Computed values

At the r2SCAN meta-GGA level, Zr3RhIrIn3 (space group P-6) shows an occupation n_5s per In atom of 1.1, a DOS-weighted average of E − E_F over occupied In 5s states of -6.14 eV, an occupation n_5p per In atom of 2.3 and a DOS-weighted average of E − E_F over occupied In 5p states of -2.94 eV.

According to r2SCAN+rVV10, trigonal Ta2NbSe2S4 (space group #156) has an occupation n_5d per Ta atom of 3.8, an occupation n_4d per Nb atom of 4.1, a DOS-weighted average of E − E_F over occupied Nb 4d states of -2.82 eV, an occupation n_4p per Se atom of 4.3, a DOS-weighted average of E − E_F over occupied Se 4p states of -2.85 eV and an occupation n_3p per S atom of 4.4.